When La2O (Cmc2_1) is calculated with r2SCAN, the unit cell volume is 312.0 Å³ and the number of atoms in the cell is 12.
We ran HSE06 on orthorhombic CaTiO3 (Pnma) and found that its unit cell volume (20 atoms) is 221.4 Å³.
When CoFe3Ta4 (I4/mmm) is calculated with MACE-MPA-0 (machine-learned potential), the unit cell volume (32 atoms) is 456.8 Å³.
We ran r2SCAN on Au8In2Al (Immm) and found that its unit-cell volume is 408.8 Å³ and its number of formula units Z is 2.